First-principles data

Q: What does r2SCAN+rVV10 give for Na4Cd3(CO3)4(OH)2 (P21/c)?
A: The hole mass along the a-axis is 2.6 m_0, the out-of-plane hole effective mass (⊥ ab) is 4.8 m_0 and the m*h,b is 5.7 m_0.

Task: estimate the r2SCAN meta-GGA result for Ca2MgNpO6 (P21/c).
Answer: convex hull distance ΔE_hull 11 meV per atom, atomization energy per atom 5.95 eV atom⁻¹, ρ 5.75 g/cc and formation enthalpy with spin-orbit coupling -3.257 eV atom⁻¹

Task: estimate the r2SCAN+rVV10 with HSE06 band edges result for a Si dopant on a Ga site in ordered In0.875Ga0.125P (F-43m).
Answer: transition level ε(+/0) measured from the VBM 1.40 eV and transition level ε(+/0) measured down from the CBM 0.01 eV

Task: estimate the r2SCAN + SOC result for electron transport in Sr4PdO6 (R-3c).
Answer: thermopower S with 1e+18 carriers/cm³ at 600 K -804 μV/K, thermopower S with 1e+19 carriers/cm³ at 600 K -605 μV/K, thermopower S with 1e+20 carriers/cm³ at 600 K -407 μV/K and thermopower S with 1e+21 carriers/cm³ at 600 K -210 μV/K